DFT results

crystal & space group & functional & result & experiment \\
\hline
Hf$_{2}$SnSe$_{6}$ & C2/m, No. 12 & r2SCAN+rVV10 & crystal density 6.671 g/cm3; average nearest-neighbor distance 2.658 Å; unit cell dimension a 16.86 Å; cell length b 3.772 Å; cell parameter along the c axis 7.678 Å; conventional unit cell angle β 104.6 degrees & - \\
SbB4As3O16 & I-4 & r2SCAN0 & crystal density 3.81 g/cm3; decomposition energy ΔE$_{d}$ (compound minus competing phases) 53 meV atom⁻¹ & - \\
Sr$_{2}$In$_{6}$Pb & P$\bar{3}$m1, No. 164 & r2SCAN & crystal density 6.703 g/cm3; average nearest-neighbor distance 3.165 Å; unit cell dimension a 6.779 Å; cell parameter along the c axis 6.670 Å; average nearest-neighbor distance at the 6-coordinate Pb site 3.125 Å & - \\
SrNi2GeAs & I4mm & r2SCAN & crystal density 6.61 g/cm3; decomposition energy ΔE$_{d}$ (compound minus competing phases) 38 meV atom⁻¹; cohesive energy per atom 4.21 eV per atom; electronic DOS g(E$_{F}$) 0.62 per eV per atom & - \\
LaHf$_{3}$As$_{4}$ & P6$_{3}$/mmc, No. 194 & r2SCAN+rVV10 & crystal density 9.33 g/cm3; decomposition energy ΔE$_{d}$ (compound minus competing phases) 29 meV atom⁻¹; cohesive energy per atom 5.88 eV per atom; electronic DOS g(E$_{F}$) 0.32 per eV per atom & - \\
MoCu$_{3}$Ga$_{3}$ & R3, No. 146 & r2SCAN & crystal density 8.42 g/cm3; cohesive energy per atom 3.57 eV per atom; electronic DOS g(E$_{F}$) 0.348 per eV per atom & - \\
NaAlPH & P63mc & PBEsol & crystal density 1.979 g/cm3; average nearest-neighbor distance 2.023 Å; unit cell dimension a 3.846 Å; cell parameter along the c axis 10.74 Å; average nearest-neighbor distance at the 3-coordinate Na site 2.383 Å & - \\
cadmium metagermanate ilmenite & R$\bar{3}$, No. 148 & r2SCAN & crystal density 6.83 g/cm3; decomposition energy ΔE$_{d}$ (compound minus competing phases) 12 meV atom⁻¹; cohesive energy per atom 4.33 eV per atom & CdGeO3 (diopside type, C2/c): density = 5.7 g/cm³ (direct density measurement) \\